At the r2SCAN level, RbY(SeO3)Cl2 (No. 2) shows an elastic modulus c24 of -6.3 GPa, an elastic modulus c25 of 0.3 GPa, an elastic modulus c26 of 1.2 GPa, an elastic modulus c34 of -0.2 GPa, an elastic modulus c35 of -2.1 GPa and an elastic modulus c36 of -0.5 GPa.